Au<sub>3</sub>Ga<sub>3</sub>La in No. 59; r2SCAN; volume per atom 19.7 Å3/atom
Pm-3m CsHgF3(110) on I-42d CuInSe2(110); r²SCAN+rVV10; interface separation energy 0.805 J m⁻²; shortest distance across the interface 2.09 angstrom; dipole-induced potential shift at the interface 0.236 eV
BrClNa<sub>2</sub> in No. 166; r²SCAN+rVV10; volume per atom 23.4 Å3/atom
AlMnSi in No. 107; optPBE-vdW; compression modulus 163 GPa
half-Heusler CoGeV; r2SCAN; F<sub>vib</sub> including zero-point energy at 50 K 45 meV/atom; F<sub>vib</sub> including zero-point energy at 100 K 43 meV/atom; F<sub>vib</sub> including zero-point energy at 200 K 32 meV/atom; F<sub>vib</sub> including zero-point energy at 298 K 12 meV/atom; F<sub>vib</sub> including zero-point energy at 600 K -91 meV/atom; F<sub>vib</sub> including zero-point energy at 1000 K -287 meV/atom
FrMoF6 in Immm; r²SCAN+U shifted to the HSE06 gap; static refractive index n(0) 1.39; ε<sub>∞</sub> 1.94; optical constant n at 589 nm 1.41; long-wavelength Δn 0.009; birefringence Δn at 589 nm 0.008; energy at which direct absorption first reaches 1 per micrometre 5.68 eV
Na<sub>3</sub>O<sub>8</sub>V<sub>3</sub> in No. 12; r²SCAN+U; electron DOS mass m<sub>de</sub> 15 m₀; conduction band effective density of states N<sub>c</sub> at room temperature 1.4e+21 cm^-3; CB1–CB2 separation within the CBM spin channel 0.51 eV; hole effective mass m<sub>h</sub>* 11 m₀; hole density-of-states effective mass 13 m₀; effective density of states for holes at room temperature 1.1e+21 cm^-3
LiN<sub>4</sub>ScZr<sub>2</sub> in No. 166; r2SCAN; compression modulus 153 GPa
hexagonal lanthana in No. 164, N<sub>O</sub>-Sr<sub>La</sub> pair; r2SCAN (remark: N_O–Sr_La(+6) may not be converged); metastable (+6/+5) transition level above the valence band -0.02 eV
Fe<sub>4</sub>NbRh in No. 216, magnetic configuration: parallel; PBEsol+SOC; electronic DOS in a window of about ±0.2 eV centered on the Fermi energy 1.188 states/eV per atom; largest single-site spin moment (m<sub>max</sub>) 1.590 Bohr magnetons; magnitude of the largest atomic orbital magnetic moment 0.045 Bohr magnetons
NdRhSi3 in I4mm, (001) surface, ending in Nd over Si and, on the other side, ending in Rh over 2 Si; r2SCAN; average surface formation energy 1.71 J m⁻²; mean surface stress (f<sub>xx</sub> + f<sub>yy</sub>)/2 (tension positive) 0.9 N/m
AgGdO<sub>6</sub>Ti<sub>2</sub> in No. 26; HSE06; theoretical E<sub>gap</sub> 3.72 eV
As<sub>5</sub>TeY<sub>6</sub> in No. 12; r²SCAN+rVV10; band center ε_5s − E<sub>F</sub> of occupied Te states -12.47 eV; number of electrons in occupied 5p states per Te atom 4.5; band center ε_5p − E<sub>F</sub> of occupied Te states -4.09 eV
C<sub>18</sub>Ga<sub>17</sub>Nb<sub>36</sub>Zn in No. 187; r2SCAN; net magnetization 0.00 μ_B/atom
Li2Ba2Cd in Immm; r2SCAN; σ<sub>abs</sub>/V for a small spherical nanoparticle in water at λ = 400–700 nm 39 μm²/μm³; σ<sub>abs</sub>/V for a small spherical nanoparticle in water at λ = 700–1350 nm 7.6 μm²/μm³
TiFeRhAl in F-43m, Si on Al's site, in the growth that favours it most; r²SCAN with HSE06 band edges; formation energy at the VBM for charge state +1 0.37 eV; formation energy at the VBM for charge state 0 1.66 eV
CeNiSn in No. 62; r2SCAN; d<sub>NN</sub>(Ni–Sn) 2.62 angstrom; d<sub>NN</sub>(Ce–Ni) 2.93 angstrom
CuLiS<sub>3</sub>Zr in No. 11; r2SCAN; m<sub>e</sub>* 0.58 m₀
PSnTe<sub>3</sub> in No. 7; r²SCAN+rVV10; B/G ratio 1.79; v<sub>l</sub> 2.56 km s⁻¹; transverse sound velocity 1.45 km s⁻¹; average sound speed v<sub>avg</sub> 1.61 km s⁻¹; Debye temperature T<sub>D</sub> 152 K; minimal lattice thermal conductivity (k<sub>min</sub>) 0.30 W m-1 K-1
Ca<sub>7</sub>F<sub>48</sub>GeNb<sub>8</sub> in No. 160; r2SCAN (remark: the magnetic order is undecided); highest magnetic moment on any atom 0.50 Bohr magnetons; magnetization 0.08 T; min(E<sub>non</sub>-FM) − E<sub>FM</sub> 0.0 meV per magnetic atom
C10H6Ga2F4N4 in C2/m, +1.5% uniaxial strain along [001]; r²SCAN+D3(BJ) (remark: doubtful); hole effective mass (harmonic mean over directions) 3.424 m₀
K3NpZr2Te6 in P-1; r²SCAN+rVV10; electric field gradient V<sub>zz</sub> at Zr -2.57 ×10²¹ V/m²; Zr-site field-gradient asymmetry parameter 0.04; absolute value of the nuclear quadrupole coupling constant of zirconium 10.9 MHz; highest ν<sub>NQR</sub>(Zr) 3.28 MHz
BeMgPb<sub>4</sub>S<sub>6</sub> in No. 8; r2SCAN; volume per atom 25.7 Å3/atom
N<sub>2</sub>O<sub>3</sub>Ti<sub>3</sub> in No. 63, point defect V<sub>O</sub>, at (0, 0.04, 0.12), Wyckoff 8f, μ<sub>i</sub> from equilibrium with the crystal's decomposition phases; r²SCAN with HSE06 band edges (remark: further charges may be stable); formation energy at the VBM for charge state +2 -2.30 eV; formation energy at the VBM for charge state +1 0.39 eV; formation energy at the VBM for charge state 0 3.11 eV